Computed values

Task: estimate the r2SCAN+rVV10 with HSE06 band edges result for rhombohedral LaAlO3(11-20) with a Zn2V2O7(021) overlayer.
Answer: valence offset (film less substrate) 0.198 eV and conduction offset (film less substrate) -1.59 eV

Q: What does r2SCAN+rVV10 with HSE06 band edges give for Imm2 SrSi6N8(010) on Fddd RuAl2(001)?
A: The valence offset (film less substrate) is -1.68 eV and the conduction offset (film less substrate) is 2.17 eV.

Task: estimate the r2SCAN+rVV10 with HSE06 band edges result for ferroelectric orthorhombic HfO2(100) with an AlN(10-10) overlayer.
Answer: valence offset (film less substrate) 1.80 eV and conduction offset (film less substrate) 1.41 eV

Task: estimate the r2SCAN+rVV10 with HSE06 band edges result for R-3m RbHoS2(11-20) on Fd-3m Si(100), fit 3 (remark: 4f levels left out).
Answer: valence offset (film less substrate) -2.34 eV and conduction offset (film less substrate) -0.302 eV

Q: What does r2SCAN+rVV10 with HSE06 band edges give for Er2O2Se(0001) with a FeSi(100) overlayer (remark: 4f levels left out)?
A: The valence offset (film less substrate) is 0.62 eV and the conduction offset (film less substrate) is -0.90 eV.

Task: estimate the r2SCAN+rVV10 with HSE06 band edges result for SiC2N4(100) with a TeO2(101) overlayer.
Answer: valence offset (film less substrate) -0.26 eV and conduction offset (film less substrate) -1.69 eV

Q: What does r2SCAN+rVV10 with HSE06 band edges give for KN3(001) with a Si(100) overlayer?
A: The valence offset (film less substrate) is 2.06 eV and the conduction offset (film less substrate) is -2.35 eV.

Task: estimate the r2SCAN+rVV10 with HSE06 band edges result for Imma Ca3GeO(110) on Pnma SrZnO2(001), fit 2.
Answer: valence offset (film less substrate) 3.88 eV and conduction offset (film less substrate) 0.633 eV

Q: What does r2SCAN+rVV10 with HSE06 band edges give for Fm-3m LaN(100) on Fm-3m HfO2(110)?
A: The valence offset (film less substrate) is 3.01 eV and the conduction offset (film less substrate) is -1.78 eV.

Q: What does r2SCAN+rVV10 with HSE06 band edges give for AgGaSe2(110) with an AgInS2(110) overlayer, coincidence cell 3 (remark: this method missed its lab check)?
A: The valence offset (film less substrate) is -0.45 eV and the conduction offset (film less substrate) is -0.39 eV.

Task: estimate the r2SCAN+rVV10 with HSE06 band edges result for Fm-3m CaTe(100) on Cmce LaOS(201).
Answer: valence offset (film less substrate) 0.718 eV and conduction offset (film less substrate) 0.229 eV

Q: What does r2SCAN+rVV10 with HSE06 band edges give for Lu2WO6(001) with a ZrSe3(001) overlayer?
A: The valence offset (film less substrate) is 1.50 eV and the conduction offset (film less substrate) is -2.30 eV.